Simulation summary

Crystal; Symmetry; Theory; Result
KAgYCl6; C2; DFT-HSE06; calculated electronic band gap 1.6 eV
BaYbAsBr; R3m; r²SCAN+rVV10; "unscreened Drude plasma energy 0.96 eV; lowest plasmon energy 8.20 eV; solar energy absorption of an opaque layer 79 %; luminous transmittance T_lum for a 10 nm thin film 66 %; hyperbolic window width 0.00 eV; average interband ε₂ between 800 and 2500 nm 3.7"
CaPdF4; I4/mcm; r²SCAN shifted to the HSE06 gap; "absorption threshold for vertical transitions at α = 1 μm⁻¹ 3.67 eV; calculated absorption onset energy minus bandgap 0.24 eV; absorption threshold for vertical transitions at α = 10 μm⁻¹ 7.05 eV; direct optical absorption coefficient α at λ = 589 nm 0.00 per μm; ideal solar conversion efficiency of a 0.5 micron thick PV cell without phonon-assisted absorption 0.7 %"
GeC; R3m; PET-OMat-S (machine-learned potential); average volume per atom 12 Å³/atom